β-gallia [C2/m, #12], tin replacing gallium complexed with a vacancy on the gallium sublattice
functional: HSE
remark: Sn_Ga–v_Ga can rearrange into a lower defect
μ$_{spin}$(q = 0): 2 Bohr magnetons
μ$_{spin}$(q = -2): 0 Bohr magnetons

Au$_5$Ca$_6$P [Cmmm, #65]
functional: r²SCAN
σ$_{abs}$/V for a small spherical nanoparticle in water at λ = 400–700 nm: 33 μm²/μm³
σ$_{abs}$/V for a small spherical nanoparticle in water at λ = 700–1350 nm: 7.5 μm²/μm³

cesium chromium trichloride (CsCrCl$_3$) [C2/c, #15], cesium 3d5/2 core state
functional: r²SCAN+U
VBM-referenced binding energy (BE): 723.78 eV

Ni$_2$VSi [P2$_1$/m, #11]
functional: SevenNet-l3i5 (machine-learned potential)
V/N: 11.5 Å³/atom

TlCs$_4$Sb$_3$ [Pmm2, #25]
functional: r²SCAN
calculated density: 4.654 g cm⁻³
avg. NN distance r$_{NN}$: 3.452 angstrom
a-axis lattice constant: 4.688 angstrom
length of lattice vector b: 6.007 angstrom
unit-cell edge length c: 13.95 angstrom
Sb-site bond length averaged over the 2 nearest neighbours: 2.935 angstrom

GaInCu$_2$Pd$_2$Hf$_2$ [P$\bar{4}$m2, #115], neutral vacancy on the hafnium sublattice (14-fold site), 32-atom simulation cell
functional: GGA-PBEsol
density of states within about 0.4 eV of the Fermi energy: 0.444 states/eV per atom

NaCr(SO4)2 [C2/m]
functional: r²SCAN+U
electron DOS mass m$_{de}$: 15 m₀
N$_c$ at 300 K: 1.5e+21 per cm³
separation between the lowest conduction band and the next one of the same spin: 0.07 eV
effective mass of holes: 7.7 m₀
valence band DOS mass: 9.2 m₀
N$_V$ (300 K): 7e+20 per cm³

AgBSeS [Cc, #9]
functional: r²SCAN
mean electronic dielectric constant ε$_∞$: 5.886
n$_{avg}$ (long-wavelength limit, mean over directions): 2.426

MnIr$_{0.75}$Rh$_{0.25}$ [P4/mmm, #123], randomly mixed alloy
functional: r²SCAN
heat of mixing: 1.6 meV per atom
ΔH$_{mix}$/[x(1 − x)]: 0.017 eV per shared site
total spin moment per atom: 0.00 Bohr magnetons per atom
calculated density: 13.77 g cm⁻³
relative volume deviation from Vegard's law: -1.2 %

Ag$_3$Rb$_3$Sb$_2$ [R$\bar{3}$m, #166]
functional: GGA-PBEsol
remark: without LO-TO splitting
highest Γ-point phonon frequency: 203 cm^-1

TaAgS$_3$ [Cmcm, #63]
functional: r²SCAN + spin-orbit coupling
remark: The undoped crystal's own electrons and holes change the coefficient by 10 μV/K or more up to 10¹⁹ per cm³ at 300 K, up to 10²⁰ at 600 K and up to 10²⁰ at 900 K, and the second set's often at heavier doping and lower temperature too. Those values hang on the gap, and on giving electrons and holes the same relaxation time. r2SCAN usually makes a gap too narrow. HSE06 gives these bands a gap of 0.41 eV
intrinsic S at T = 300 K (DOS scattering model): 2 uV/K
intrinsic S at T = 600 K (DOS scattering model): 13 uV/K
intrinsic S at T = 900 K (DOS scattering model): 21 uV/K

C$_{10}$H$_{18}$O$_4$Pb [P$\bar{1}$, #2], conduction electrons
functional: HSE06 + spin-orbit coupling
remark: The electrons are so heavy that they may hop rather than move in bands, which the calculation assumes
thermopower S with 1e+18 carriers/cm³ at 300 K: -660 uV/K
thermopower S with 1e+19 carriers/cm³ at 300 K: -461 uV/K
thermopower S with 1e+20 carriers/cm³ at 300 K: -260 uV/K
thermopower S with 1e+21 carriers/cm³ at 300 K: -48 uV/K

VSc$_2$CaO$_6$ [P1, #1]
functional: HSE
calculated minimum direct band gap: 3.11 eV

RhNiBiO$_6$ [P4$_2$nm, #102]
functional: r²SCAN+U
ab-plane effective electron mass: 1.5 m₀
electron mass parallel to the c-axis: 10 m₀

GaIn$_2$Sr$_2$ [C2/m, #12]
functional: r²SCAN
interband part of Im ε(ω) at a photon energy of 3 eV: 12
interband part of Im ε(ω) at a photon energy of 5 eV: 4.3

C14H15NO2 [Aea2]
functional: r²SCAN+rVV10
first-neighbor distance r(H–N): 1.01 angstrom
first-neighbor distance r(C–H): 1.08 angstrom
first-neighbor distance r(C–O): 1.36 angstrom
first-neighbor distance r(C–N): 1.39 angstrom

Be$_2$Te$_7$Cl$_6$ [Pnnm, #58]
functional: r²SCAN+rVV10
elastic tensor component C$_{11}$: 45.1 GPa
elastic tensor component C$_{12}$: 12.6 GPa
elastic tensor component C$_{13}$: 19.6 GPa
elastic tensor component C$_{22}$: 30.3 GPa
elastic tensor component C$_{23}$: 11.1 GPa
elastic tensor component C$_{33}$: 42.0 GPa

CaMo6Te8 [R-3]
functional: r²SCAN+rVV10
interband part of Im ε(ω) at a photon energy of 0.5 eV: 13
interband part of Im ε(ω) at a photon energy of 0.75 eV: 12
interband part of Im ε(ω) at a photon energy of 1 eV: 7.6
interband part of Im ε(ω) at a photon energy of 1.25 eV: 5.2
interband part of Im ε(ω) at a photon energy of 1.5 eV: 6.5
interband part of Im ε(ω) at a photon energy of 2 eV: 12

C$_{24}$H$_{40}$N$_2$O$_{12}$ [P$\bar{1}$, #2]
functional: r²SCAN+rVV10
mean C Bader volume: 9.1 Å^3
mean H Bader volume: 4.8 Å^3
mean O Bader volume: 17.2 Å^3
mean N Bader volume: 10.5 Å^3

P-4m2 Ga2AsP(100) [zincblende (110)] on I-42d CuInSe2(110)
functional: r²SCAN+rVV10
remark: not checked against measurements
valence band offset ΔE$_v$ (positive if lower in CuInSe$_2$): -0.29 eV
conduction band offset ΔE$_c$ (positive if lower in CuInSe$_2$): 1.09 eV

Ru$_3$Ni$_{17}$La$_4$ [P$\bar{6}$2m, #189], (21$\bar{3}$0) facet
functional: r²SCAN
surface formation energy: 1.90 J/m²

Ba2CuPtO6 [P-3m1]
functional: r²SCAN+U
σ$_{abs}$/V for a small spherical nanoparticle in water at λ = 400–700 nm: 12 μm²/μm³
σ$_{abs}$/V for a small spherical nanoparticle in water at λ = 700–1350 nm: 4.6 μm²/μm³

Al$_3$CuP$_2$Se$_2$ [P$\bar{4}$m2, #115]
functional: HSE06 with spin-orbit coupling where it matters, at 300 K
conduction-band DOS effective mass from HSE06: 0.97 m₀

Y$_3$Zn/ZrO$_2$ stack
functional: r²SCAN
remark: a learned potential made the glass; this method failed a lab check: effective work function on HfO₂
EWF: 3.622 eV